Calculations on tetragonal Zn3V in P4/mmm with r²SCAN yield a bulk modulus B of 105 GPa.
Calculations on tetragonal Ga4AgCa5 in P4/mmm with r²SCAN yield a DOS(EF) of 0.45 per eV per atom.
Calculations on a vacant N site in monoclinic Ti3O3N2 in Cm (site 2a at 0.82 0 0.06, in equilibrium with the phases into which the crystal would decompose) with r²SCAN with HSE06 band edges (remark: further charges may be stable) yield a formation energy with the Fermi level at midgap of -0.12 eV.
With SCAN+rVV10, we obtain for In2Te in R-3m (at 4 GPa) an electronic density of states near the Fermi level (within about 0.2 eV) of 0.323 states/eV per atom.
Calculations on La2MoC2 in Pnma with r²SCAN yield a partial DOS of La 5d states at EF per eV and La atom of 0.52, a partial DOS of La 4f states at EF per eV and La atom of 0.071, a partial DOS of Mo 4d states at EF per eV and Mo atom of 0.89 and a partial DOS of C 2p states at EF per eV and C atom of 0.13.
Calculations on orthorhombic AlCuNi14 in Amm2 with r²SCAN yield a Ni 3d PDOS per atom integrated over occupied states of 8.8, a band center ε_3d − EF of occupied Ni states of -2.24 eV, a Cu 3d PDOS per atom integrated over occupied states of 9.7, a band center ε_3d − EF of occupied Cu states of -3.33 eV, an Al 3p PDOS per atom integrated over occupied states of 2.6 and a band center ε_3p − EF of occupied Al states of -4.49 eV.
Calculations on tetragonal Pt4Pd2Y2Si in I4/mmm with r²SCAN yield a minimum platinum–silicon bond distance d_min of 2.31 Å, a minimum palladium–silicon bond distance d_min of 2.33 Å and a minimum yttrium–platinum bond distance d_min of 3.04 Å.
Calculations on the hexagonal GaRuHf (11-21) surface in P-62m with r²SCAN yield a surface energy σ of 1.9 J/m².
Calculations on monoclinic Al9Fe3Ca in C2/m with r²SCAN yield a volume per atom of 15 Å3/atom.
With HSE06+SOC, we obtain for valence-band holes in cubic BeZn3Se4 in P-43m a S (900 K, doping 1e+18 cm⁻³) of 680 uV/K, a S (900 K, doping 1e+19 cm⁻³) of 482 uV/K, a S (900 K, doping 1e+20 cm⁻³) of 289 uV/K and a S (900 K, doping 1e+21 cm⁻³) of 132 uV/K.
With PET-OMat-S (machine-learned potential), we obtain for tetragonal Al4Fe3Ru in P4/mmm a volume per atom of 12 Å3/atom.
With r²SCAN, we obtain for ZrNiAl in P-62m an energy liberated by reaction with solid Al of 0.67 eV per Al atom and a first-stage gravimetric Al uptake capacity of 24.0 %.
With r²SCAN, we obtain for monoclinic TaSmCa2O6 in Pc a b-axis electron effective mass of 2.9 m₀, an electron mass 21° off the [101] direction of 3.1 m₀ and an electron mass 15° off the [10−1] direction of 3.4 m₀.
Calculations on Mg2TaAlB8 in P6/mmm (spin-orbit: if heavy) with the Boltzmann equation for a metal (r²SCAN, scaled by Ziman's formula, with PBEsol's spin-orbit correction) yield a Ziman resistivity ρe-ph at T = 77 K (r²SCAN plus SOC correction, if any) of 0.74 μΩ-cm.
Calculations on Sn2OClF in Cmme with r²SCAN yield an electric field gradient Vzz at Cl of 1.81 ×10²¹ V/m², a quadrupole asymmetry parameter for chlorine of 0.94, a magnitude of e²qQ/h at the Cl site of 3.58 MHz, a highest-frequency Cl NQR line of 2.03 MHz, an electric field gradient Vzz at F of -1.81 ×10²¹ V/m² and a quadrupole asymmetry parameter for fluorine of 0.77.
Calculations on CaTa2O6 in Pnma with PBE+D3 yield an optical permittivity ε_opt of 4.92.